First-principles data

PbSn4Se5 (R-3m) by GGA-PBEsol → cell volume (hexagonal axes, Z = 3) 801.8 Å³
TiO2 (titanium(IV) oxide) (Fd-3m) by PET-OMat-S+D3(BJ) (machine-learned potential) → cell volume 590.8 Å³, number of formula units Z 8, volume per atom 24.62 Å³
Ru2N (P63/mmc) by r²SCAN → cell volume 65.94 Å³, number of formula units Z 2, volume per atom 10.99 Å³
ZrS2 (zirconium disulphide) (Fd-3m) by r²SCAN → cell volume (Z = 16) 1144 Å³
AgScSe2 (R-3m) by r2SCAN+rVV10 → cell volume (hexagonal axes) 260.0 Å³, number of atoms in the cell 12, volume per atom 21.67 Å³
RbAgF3 (Pm-3m) by GGA-PBEsol → cell volume 81.33 Å³, number of atoms in the cell 5
Ba2Ge2Bi (Pmn2_1) by r²SCAN → cell volume (Z = 4) 751.6 Å³
Ga2In2Te5Se (Cm) by HSE06+D3(BJ) → cell volume 584.0 Å³, number of formula units Z 2, volume per atom 29.20 Å³
TlLiHgTe2 (I-4m2) by HSE06 → cell volume (Z = 2) 303.8 Å³, volume per atom 30.38 Å³
C14H18Br2At2N2 (P-1) by r²SCAN → cell volume 505.9 Å³, number of atoms in the cell 38, volume per atom 13.31 Å³
C18H14N2O2S2 (P2_1/c) by r2SCAN+rVV10 → cell volume (Z = 2) 731.9 Å³, volume per atom 9.630 Å³
CIN (R3m) by r2SCAN+D3(BJ)+SOC → cell volume (hexagonal axes) 231.0 Å³, number of formula units Z 3
ordered Hf0.75Ti0.25N (Pm-3m) by revPBE → cell volume 91.08 Å³, number of atoms in the cell 8, volume per atom 11.39 Å³
Ru5PtAg4Cu4 (P-1) by r²SCAN → cell volume 200.1 Å³, number of atoms in the cell 14
CuAgTe4O10 (P-1) by MACE-MPA-0+D3(BJ) (machine-learned potential) → cell volume 234.3 Å³, number of atoms in the cell 16
Cs2Pb2H3Br3 (Pmm2) by SevenNet-l3i5 (machine-learned potential) (remark: doubtful: it relaxed to a cell whose proportions differ from the given one's by over 8%) → cell volume (Z = 1) 377.6 Å³
U2Ir2In (P4/mbm) by GGA-PBEsol → cell volume 199.6 Å³, number of formula units Z 2
Ca5Sb2O2 (P4/mmm) by r2SCAN+rVV10 → cell volume (Z = 1) 208.2 Å³
Ga2Al3As4Sb (R3m) by PET-OMat-S (machine-learned potential) → cell volume (hexagonal axes) 744.7 Å³, number of atoms in the cell 30, volume per atom 24.82 Å³
RbCrF4 (P4/mmm) by r2SCAN+U → cell volume 94.08 Å³, number of atoms in the cell 6
Sr3(SH)4S (C2) by r2SCAN+rVV10 → cell volume 570.7 Å³, number of formula units Z 2, volume per atom 23.78 Å³
Cd2GeSiO6 (R3) by SevenNet-0 (machine-learned potential) → cell volume (hexagonal axes) 338.4 Å³, number of formula units Z 3
GaInO3 (P6_3/mmc) by GGA-PBE → cell volume (Z = 2) 120.1 Å³, volume per atom 12.01 Å³
Mg2Cd2SeTe3 (Amm2) by PET-OMAD-S+D3(BJ) (machine-learned potential) → cell volume 493.5 Å³, number of formula units Z 2
BaVO3 (P-3m1) by SevenNet-0 (machine-learned potential) → cell volume 337.7 Å³, number of atoms in the cell 25
K4BeP2 (R-3m) by GGA-PBEsol → cell volume (hexagonal axes) 656.8 Å³, number of formula units Z 3, volume per atom 31.28 Å³
KYbO2 (R-3m) by r²SCAN → cell volume (hexagonal axes, 12 atoms) 182.2 Å³
rutile WO2 (P42/mnm) by rev-vdW-DF2 → cell volume (6 atoms) 66.19 Å³
Ca2ZrTiSi2O10 (P-1) by PBE0 → cell volume 193.9 Å³, number of formula units Z 1, volume per atom 12.12 Å³
NbMo2In9 (Fmmm) by GGA-PBEsol → cell volume 953.0 Å³, number of atoms in the cell 48
Pa2AsON (P3m1) by r²SCAN → cell volume (5 atoms) 89.20 Å³, volume per atom 17.84 Å³
K2Li4LuScSb4 (C2/m) by GGA-PBEsol → cell volume 612.4 Å³, number of atoms in the cell 24, volume per atom 25.52 Å³